Computed values

formula  case  theory  remark  ΔSBH for electrons (doped − undoped) [eV]
As impurity on a mixed (Ge,Si) site at the interface between PtSi(110) and Si0.5Ge0.5(111)  incorporated dose: 1.25x10^14 at/cm2  r²SCAN  a nearly equal site gives another shift; the Fermi level reaches a band edge; a lone dopant may differ; an idealized interface; this method failed its lab check  -0.01
Al in place of Si at the interface of Er3Si5(0001) on Si(111)  1.3×10¹⁴ per cm²  r²SCAN  an idealized interface; this method failed its lab check  0.23
As in place of Si at the interface of Ti5Si3(10-11) on Si(001)  1.69×10¹⁴ per cm²  HSE  another sort of site lies lower; an idealized interface; the same calculation in r2SCAN failed its lab check  -0.02
O in an interstitial site at the interface between TiN(001) and the Si(001) substrate  incorporated dose: 0.67x10^14 at/cm2  r²SCAN  an idealized interface; this method failed its lab check  0.00